When 1T-SiTe2 is calculated with LDA, the volume of the conventional unit cell is 78.26 Å³ and the number of atoms in the cell is 3.
When MoSe4 (space group P-1) is calculated with r2SCAN+rVV10, the volume of the conventional unit cell is 1460 Å³ and the number of atoms in the cell is 60.
When Mg2Cd3Se3Te2 (space group R3m) is calculated with rev-vdW-DF2, the volume of the conventional unit cell (hexagonal axes) is 917.2 Å³ and the number of formula units Z is 3.
We ran optPBE-vdW on PtNiCuAl (space group Pmmm) and found that its volume of the conventional unit cell (4 atoms) is 52.39 Å³.